Formula, Symmetry, System, Method, Remark, Result
rhombohedral perovskite BiAlO3, -, -, DFT (r2SCAN), -, average ε_∞ 5.427; static refractive index n(0) averaged over directions 2.330; double refraction (n_e − n_o) -0.062
SbAlO3, "R3m, no. 160", -, DFT (PBEsol), -, average ε_∞ 5.340; static refractive index n(0) averaged over directions 2.311; double refraction (n_e − n_o) -0.145
Sr2PdPtH8, "C2/m, no. 12", -, DFT (PBEsol), -, average ε_∞ 5.773; static refractive index n(0) averaged over directions 2.403
MgCdS2, P1, -, r2SCAN+D3(BJ), -, average ε_∞ 4.764; static refractive index n(0) averaged over directions 2.183
Cs2AgNbSe4, "Fddd, no. 70", -, DFT (PBEsol), -, average ε_∞ 4.792; static refractive index n(0) averaged over directions 2.189
BaTiP2S8, "P-3, no. 147", +4.5% biaxial strain in the (0001) plane, DFT (PBEsol), doubtful, average ε_∞ 10.94; static refractive index n(0) averaged over directions 3.308
LiCuGa2Se4, "I-4, no. 82", "+1.5% uniaxial strain along [110], other dimensions held", DFT (r2SCAN), doubtful, average ε_∞ 7.135; static refractive index n(0) averaged over directions 2.671
CuScAl4O8, "R3m, no. 160", -, DFT (PBEsol), doubtful, average ε_∞ 4.176; static refractive index n(0) averaged over directions 2.043